First-principles data

Sn2HfTiO6 (tin hafnium titanium oxide) [Fm-3m] by PBEsol -> cell volume 510.0 Å³, number of formula units Z 4
KAcS2 (potassium actinium sulfide) [R-3m] by r2SCAN -> cell volume (hexagonal axes) 375.1 Å³, number of atoms in the cell 12, volume per atom 31.26 Å³
intermetallic TmNi3Ga2 [P6/mmm] by PBE -> cell volume 266.4 Å³, number of formula units Z 3
GdCo4B (gadolinium cobalt boride) [P6/mmm] by r2SCAN -> cell volume 149.3 Å³, number of formula units Z 2
AgBi8Sc7(BO3)16 [P-1] by r²SCANh -> cell volume (80 atoms) 911.2 Å³
Zr2TaVN2 (zirconium tantalum vanadium nitride) [P4mm] by PBEsol -> cell volume 79.92 Å³, number of formula units Z 1, volume per atom 13.32 Å³
AuPSeS [P1] by MACE-MPA-0+D3(BJ) (machine-learned potential) -> cell volume 184.6 Å³, number of formula units Z 2, volume per atom 23.07 Å³
LiSnN (lithium tin nitride) [P6_3mc] by r2SCAN -> cell volume 90.80 Å³, number of formula units Z 2, volume per atom 15.13 Å³
intermetallic Ti3Mo [Fm-3m] by MACE-MPA-0 (machine-learned potential) -> cell volume (Z = 4) 259.8 Å³
Ba16 O48 Re1 Ti12 Zr3 [R3m] by r2SCAN -> cell volume (hexagonal axes, 240 atoms) 3206 Å³
Ge3 Si5 Sn2 [R3m] by PBEsol -> cell volume (hexagonal axes) 703.7 Å³, number of atoms in the cell 30, volume per atom 23.46 Å³
SnPbGe10 [Cm] by SOGGA -> cell volume (24 atoms) 596.1 Å³
Sn5Se6 (tin selenide) [C2/m] by r2SCAN -> cell volume (22 atoms) 608.3 Å³
RaYbAgS3 (radium ytterbium silver sulfide) [C2/m] by r2SCAN -> cell volume (24 atoms) 605.5 Å³
vacancy-ordered double perovskite Rb2PtBr6 [Fm-3m] by r²SCAN+rVV10 -> cell volume 1108 Å³, number of atoms in the cell 36
intermetallic RbMgBi [P4/nmm] by PBEsol -> cell volume (Z = 2) 210.6 Å³
Mg2CdZnO4 (magnesium cadmium zinc oxide) [Cm] by PBEsol -> cell volume 205.7 Å³, number of formula units Z 2
La2AlO2 (lanthanum aluminum oxide) [I4/mmm] by r2SCAN -> cell volume 234.9 Å³, number of formula units Z 2
CsRbAuCl (cesium rubidium gold chloride) [F-43m] by PBEsol -> cell volume (Z = 4) 539.7 Å³, volume per atom 33.73 Å³
Mg2HgZnTe4 (magnesium mercury zinc telluride) [Pmm2] by PBEsol -> cell volume 257.5 Å³, number of atoms in the cell 8
CsPb2PuO6 (cesium lead plutonium oxide) [R3] by r²SCAN+U -> cell volume (hexagonal axes) 601.2 Å³, number of formula units Z 3, volume per atom 20.04 Å³
Mg3Hg3Se4Te2 [P3m1] by r2SCAN -> cell volume (12 atoms) 359.6 Å³
intermetallic NbCo [Pmma] by PBEsol -> cell volume (Z = 2) 54.63 Å³, volume per atom 13.66 Å³
intermetallic Sc2HfIr2 [P-3m1] by HSE06 -> cell volume 98.54 Å³, number of atoms in the cell 5